We ran DFT-PBEsol on tetragonal MnCu in No. 123 (remark: doubtful: it relaxed to a cell whose proportions differ from the given one's by over 8%) and found that its cell volume is 23.48 Å³ and its number of formula units Z is 1.
We ran DFT-PBE on hexagonal AuPbO2 in No. 194 and found that its cell volume V (Z = 2) is 152.1 Å³.
We ran DFT-r2SCAN on monoclinic HgCd2O3 in No. 12 and found that its cell volume (Z = 2) is 176.9 Å³.
When C15 YIr2 in No. 227 is calculated with r²SCAN+D4, the conventional cell volume is 425.0 Å³, the number of formula units Z is 8 and the volume per atom is 17.71 Å³.
When Zr5Ir3C in P63/mcm is calculated with DFT-r2SCAN, the cell volume (18 atoms) is 313.9 Å³.
When orthorhombic MgZrSn in No. 62 is calculated with DFT-r2SCAN, the cell volume (12 atoms) is 264.5 Å³.
We ran MACE-MPA-0 (machine-learned potential) on HfSi2N4 in Pm and found that its volume of the conventional unit cell is 171.7 Å³, its number of formula units Z is 2 and its volume per atom is 12.27 Å³.
When TiSiO4 in I41/amd is calculated with DFT-r2SCAN, the cell volume V is 232.3 Å³ and the number of atoms in the cell is 24.
We ran r²SCAN-L on WCu2Zn in P4/mmm and found that its cell volume is 53.20 Å³ and its number of formula units Z is 1.
We ran PET-MAD-S 1.6 (machine-learned potential) on Ba2AgO2Cl in R-3m and found that its volume of the conventional unit cell (hexagonal axes, 18 atoms) is 469.8 Å³.
We ran r²SCAN+U on LiCa2CuNi6O16 in P1 and found that its volume of the unit cell (52 atoms) is 613.6 Å³ and its volume per atom is 11.80 Å³.
When rhombohedral PtAu in No. 166 is calculated with DFT-HSE06, the volume of the conventional unit cell (hexagonal axes) is 97.39 Å³ and the number of atoms in the cell is 6.
We ran r²SCAN+rVV10 on La4Sb3Te in I4/mmm and found that its cell volume V is 552.0 Å³, its number of formula units Z is 2 and its volume per atom is 34.50 Å³.
When NiAs-type PdSb is calculated with DFT-r2SCAN, the volume of the conventional unit cell (Z = 2) is 82.68 Å³.
When CoCu in P-6m2 is calculated with DFT-PBEsol, the unit cell volume (Z = 1) is 21.78 Å³.
We ran DFT-r2SCAN on monoclinic SrAu4S3 in No. 11 and found that its cell volume V (Z = 10) is 1921 Å³.
We ran revTPSS on Zr2CrAg in P4/mmm and found that its cell volume V is 72.54 Å³ and its number of formula units Z is 1.
When orthorhombic Mg6AgGa5 in No. 65 is calculated with DFT-r2SCAN, the volume of the unit cell is 439.4 Å³ and the number of formula units Z is 2.
When monoclinic Rb3Y2PuO6 in No. 12 is calculated with r²SCAN+U, the unit cell volume (Z = 2) is 422.2 Å³.
When BSe in R-3m is calculated with r²SCAN+D4, the unit-cell volume (hexagonal axes, Z = 6) is 195.2 Å³.
We ran DFT-r2SCAN on zircon-type GdVO4 and found that its conventional cell volume (24 atoms) is 330.0 Å³.
We ran DFT-r2SCAN on tetragonal Ni8Pt in No. 139 and found that its volume of the unit cell (Z = 2) is 200.3 Å³.
When orthorhombic MgSn2S2Se in No. 71 is calculated with DFT-r2SCAN, the unit cell volume is 280.8 Å³ and the number of formula units Z is 2.
When monoclinic Al2Si2SO5 in No. 8 is calculated with vdW-DF3-opt1, the conventional cell volume is 237.2 Å³, the number of atoms in the cell is 20 and the volume per atom is 11.86 Å³.
When hexagonal ordered CdCl1.5Br0.5 in No. 187 is calculated with DFT-PBEsol, the unit cell volume is 180.6 Å³ and the number of atoms in the cell is 6.
When LiTlTaP3 in Ama2 is calculated with PET-MAD-S 1.6 (machine-learned potential), the unit cell volume (Z = 4) is 511.7 Å³ and the volume per atom is 21.32 Å³.
When trigonal AuSnAs in No. 156 is calculated with DFT-PBEsol, the unit-cell volume is 64.23 Å³, the number of atoms in the cell is 3 and the volume per atom is 21.41 Å³.
We ran DFT (LDA) on trigonal Ge2Sb2O5 in No. 164 and found that its unit cell volume is 126.0 Å³ and its number of atoms in the cell is 9.
We ran CHGNet 0.3.0 (machine-learned potential) on Heusler MnPd2Ge and found that its volume of the conventional unit cell (Z = 4) is 243.4 Å³.
When tetragonal Nb4CrGe3 in No. 140 is calculated with DFT-r2SCAN, the unit cell volume (32 atoms) is 514.9 Å³ and the volume per atom is 16.09 Å³.
When GdAl2 in P6/mmm is calculated with PET-OMat-S (machine-learned potential), the cell volume is 64.47 Å³, the number of formula units Z is 1 and the volume per atom is 21.49 Å³.
When trigonal ordered W0.5Mo0.5SiC2 in No. 156 is calculated with SevenNet-0 (machine-learned potential), the unit cell volume is 92.36 Å³, the number of atoms in the cell is 8 and the volume per atom is 11.54 Å³.